DFT results

Formula & Method & Remark & Computed Tauc gap [eV] \\
\hline
a-Se40Te38Ge22 & r2SCAN with HSE06's shift & a learned potential made the glass; this method failed a lab check: Tauc gap, between like materials & 1.057 \\
a-Te38Ge34As28 & r2SCAN with HSE06's shift & a learned potential made the glass; this method failed a lab check: Tauc gap, between like materials & 0.544 \\